DFT results

[PBEsol] Gd₆TeO₁₂ in R3̄: lowest ω_opt(Γ) (< 0 if imaginary) = 87.66 cm⁻¹
[MEAM (force field)] intermetallic CoPd₃ in P4/mmm, +2% equibiaxial strain in (001), other strain components zero: lowest ω_opt(Γ) (< 0 if imaginary) = 94.01 cm⁻¹
[SevenNet-0 (machine-learned potential)] B₃GaSb₄ in P3m1: lowest ω_opt(Γ) (< 0 if imaginary) = 34.77 cm⁻¹
[HSE06] Cu₂PS₄ in I4̄2m (remark: doubtful: it relaxed to a cell whose proportions differ from the given one's by over 8%): lowest ω_opt(Γ) (< 0 if imaginary) = 76.21 cm⁻¹
[PBEsol] W₂SO₅ in P4mm, +1.5% equibiaxial strain in (110), other strain components zero (remark: doubtful: it relaxed to a cell whose proportions differ from the given one's by over 8%): lowest ω_opt(Γ) (< 0 if imaginary) = -109.8 cm⁻¹
[HSE06] intermetallic CaMgZn₂Al in I4̄m2, (001)-plane biaxial strain: -1.5%: lowest ω_opt(Γ) (< 0 if imaginary) = 108.0 cm⁻¹
[PBEsol] intermetallic HfTi₅Mo₂Ga₄ in C2/m: lowest ω_opt(Γ) (< 0 if imaginary) = 80.58 cm⁻¹
[optB88-vdW] WMoS₂Se₂ in P6̄m2: lowest ω_opt(Γ) (< 0 if imaginary) = 25.39 cm⁻¹
[HSE06] In3GaP3As in Amm2, +3% biaxial strain in the (001) plane, other dimensions held: lowest ω_opt(Γ) (< 0 if imaginary) = 58.73 cm⁻¹
[r2SCAN] InGa5P5Sb in P3m1, -1.2% biaxial strain in the (0001) plane: lowest ω_opt(Γ) (< 0 if imaginary) = 36.87 cm⁻¹
[r2SCAN] HgZnSe₂ (mercury zinc selenide) in Pmc2₁: lowest ω_opt(Γ) (< 0 if imaginary) = 21.52 cm⁻¹
[r2SCAN] In₂CoNiSb₂ (indium cobalt nickel antimonide) in R3m, (101̄0)-plane biaxial strain: -0.5%: lowest ω_opt(Γ) (< 0 if imaginary) = 76.87 cm⁻¹
[PBEsol] Ba2O2Te in C2/m: lowest ω_opt(Γ) (< 0 if imaginary) = 62.24 cm⁻¹
[LDA] InSb (indium antimonide), +3.6% axial strain along [110] at fixed cross-section: lowest ω_opt(Γ) (< 0 if imaginary) = 166.8 cm⁻¹
[LDA] intermetallic LiLuNiSn in F4̄3m: lowest ω_opt(Γ) (< 0 if imaginary) = 154.2 cm⁻¹, extraordinary minus ordinary refractive index = 0.000
[PBEsol] YNbSi (yttrium niobium silicide) in P4/nmm: lowest ω_opt(Γ) (< 0 if imaginary) = 126.5 cm⁻¹
[rev-vdW-DF2] fluorite-type SrCl₂, -2.4% axial strain along [110] at fixed cross-section: lowest ω_opt(Γ) (< 0 if imaginary) = 146.1 cm⁻¹
[PBEsol] MgZn₂In₂O₆ (magnesium zinc indium oxide) in R3m, (112̄0)-plane biaxial strain: -1%: lowest ω_opt(Γ) (< 0 if imaginary) = 53.95 cm⁻¹
[PBEsol] In₃GaAlSb₅ (indium gallium aluminum antimonide) in R3m, shear strain of +4.5% between the [0001] and [11̄00] directions: lowest ω_opt(Γ) (< 0 if imaginary) = 25.55 cm⁻¹
[SevenNet-0+D3(BJ) (machine-learned potential)] BaSnSeO₆ in P312: lowest ω_opt(Γ) (< 0 if imaginary) = 88.50 cm⁻¹
[PET-MAD-S 1.6 (machine-learned potential)] intermetallic TiNbIr₆ in P4/mmm: lowest ω_opt(Γ) (< 0 if imaginary) = 102.3 cm⁻¹
[PET-OMat-S+D3(BJ) (machine-learned potential)] ScSb3Se6 in R3m: lowest ω_opt(Γ) (< 0 if imaginary) = 20.20 cm⁻¹
[BEEF-vdW] B20 NiSi in P2₁3: lowest ω_opt(Γ) (< 0 if imaginary) = 115.9 cm⁻¹
[MACE-MPA-0 (machine-learned potential)] intermetallic CoPd₅Ni₆ in Pmm2: lowest ω_opt(Γ) (< 0 if imaginary) = 35.73 cm⁻¹
[r2SCAN+D3(BJ)-ATM] La₂Ti₂O₇ (lanthanum titanium oxide) in C2/m: lowest ω_opt(Γ) (< 0 if imaginary) = 76.75 cm⁻¹, average high-frequency dielectric constant = 3.873, polarization-averaged long-wavelength refractive index = 1.968
[PBEsol] MnTaMoIr in F-43m: lowest ω_opt(Γ) (< 0 if imaginary) = 154.4 cm⁻¹
[PBEsol] intermetallic TaNi₆In in P4/mmm: lowest ω_opt(Γ) (< 0 if imaginary) = 115.5 cm⁻¹, phonon resistivity ρph perpendicular to c at T = 300 K = 12.24 μΩ·cm, c-axis resistivity due to electron-phonon scattering at 300 K = 14.41 μΩ·cm, λep = 0.051, electron mean free path at 300 K = 37.16 nm
[PBEsol] AlPS₄ in I4̄, (001)-plane biaxial strain: +1%: lowest ω_opt(Γ) (< 0 if imaginary) = 100.4 cm⁻¹, mean κ_lat (T = 300 K) = 5.683 W/(m·K), κL perpendicular to c at 300 K = 5.367 W/(m·K), lattice thermal conductivity in the c direction at 300 K = 6.314 W/(m·K), lattice thermal conductivity (κxx + κyy + κzz)/3 at 300 K with one isotope per element = 5.721 W/(m·K)
[HISS] Pt₆AuAs (platinum gold arsenide) in Fm3̄m, cell parameters taken from Pt₆AuSb: lowest ω_opt(Γ) (< 0 if imaginary) = -140.2 cm⁻¹
[r2SCAN] Sc6O in P-31m, -4.5% uniaxial strain along [0001]: lowest ω_opt(Γ) (< 0 if imaginary) = 162.0 cm⁻¹
[PBEsol] Na₂SnGeCl₆ in R3: lowest ω_opt(Γ) (< 0 if imaginary) = 46.86 cm⁻¹, average high-frequency dielectric constant = 3.603, polarization-averaged long-wavelength refractive index = 1.898
[PET-OMat-S (machine-learned potential)] CrB-type YGe in Cmcm: lowest ω_opt(Γ) (< 0 if imaginary) = 98.86 cm⁻¹